DFT results

KRu4O8 (space group I4/m) | r²SCAN | cell volume (26 atoms): 307.6 Å³
tetragonal FePt3 (space group I4/mmm) | r²SCAN | volume of the conventional unit cell: 117.7 Å³ | number of formula units Z: 2
tetragonal BaSiN2 (space group I-42d) | MACE-MPA-0 (machine-learned potential) | volume of the unit cell (16 atoms): 234.4 Å³
monoclinic CdGeCl4 (space group C2/m) | rev-vdW-DF2 | unit cell volume: 303.2 Å³ | number of formula units Z: 2
InGa7Se6S2 (space group P3m1) | r2SCAN+D3(BJ) | conventional cell volume: 389.6 Å³ | number of formula units Z: 1
monoclinic Pd4Cu3 (space group C2/m) | r²SCAN | volume of the unit cell (Z = 2): 190.0 Å³ | volume per atom: 13.57 Å³
monoclinic Al4PAs2Sb (space group Cm) | GGA-PBEsol | unit cell volume: 378.6 Å³ | number of atoms in the cell: 16
tetragonal sodium zinc antimonide (space group P4/nmm) | r²SCAN | volume of the unit cell (Z = 2): 145.4 Å³
tetragonal Zr5GaSn2 (space group I4/mcm) | GGA-PBEsol | unit-cell volume (32 atoms): 669.7 Å³ | volume per atom: 20.93 Å³
orthorhombic Ti3Sb (space group Pmmn) | r²SCAN | unit cell volume: 142.6 Å³ | number of formula units Z: 2
orthorhombic RuPt3 (space group Imm2) | GGA-PBEsol | cell volume V (Z = 2): 117.2 Å³ | volume per atom: 14.65 Å³
hexagonal WMoN2 (space group P-6m2) | PET-OMAD-S (machine-learned potential) | volume of the conventional unit cell: 79.09 Å³ | number of formula units Z: 2
Al3In2N5 (space group R-3m) | MACE-MPA-0 (machine-learned potential) | unit cell volume (hexagonal axes, 30 atoms): 308.2 Å³
C6H12O8·H2O (space group P-1) | r2SCAN+rVV10 | volume of the unit cell (58 atoms): 419.9 Å³ | volume per atom: 7.240 Å³
BaMn2O3 (space group Immm) | r²SCAN | conventional cell volume: 167.5 Å³ | number of formula units Z: 2
chalcopyrite copper gallium diselenide | GGA-PBEsol | unit cell volume (16 atoms): 343.5 Å³